sodium oxide (Na2O) (space group Fd-3m) | r2SCAN meta-GGA | cell volume V 981.9 Å³ | number of atoms in the cell 24
silver sulfide Ag2S3 (space group R-3m) | HSE06+D3(BJ) | cell volume V (hexagonal axes) 252.1 Å³ | number of atoms in the cell 15
LaMgNi2Zn2 (space group P-3m1) | r2SCAN meta-GGA | cell volume V 105.8 Å³ | number of atoms in the cell 6
zirconium palladium selenide Zr6PdSe2 (space group P-62m) | DFT (PBEsol) | cell volume V (Z = 1) 175.4 Å³
V2Ru (space group P4/mmm) | SevenNet-l3i5 (machine-learned potential) | cell volume V 80.84 Å³ | number of formula units Z 2
Pb2ZnSn3Se6 (space group C2/m) | DFT (PBEsol) | cell volume V 626.3 Å³ | number of formula units Z 2
NaGeTaO5 (space group C2/c) | HSE06 hybrid DFT | cell volume V (Z = 4) 416.0 Å³ | volume per atom 13.00 Å³
Ga2SeTe2 (space group R-3m) | DFT-LDA | cell volume V (hexagonal axes) 361.6 Å³ | number of formula units Z 3